compound  symmetry  system  method  computed band gap [eV]
Al₅Cu₃  P-6m2  using the Ag₃Al₅ cell parameters  HSE06  0.00
Al₃CoMn₂  P4/mmm  biaxially strained by -1.5% in the (001) plane  r²SCAN-L  0.00
AgRbTe  Pmma  -  HSE06  2.02
Ag₂Ga₂Y  I4/mmm  -  mBEEF  0.00
AlAs₂Ga₅Sb₄  P3m1  -  HSE12+SOC  0.00
Rb₂S₄SeThZn₂  C2/m  -  HSE06  2.01
Br₂ClRb  R3m  -  HSE06  3.19
BeCdSe₂  Cm  -  PBEsol  1.47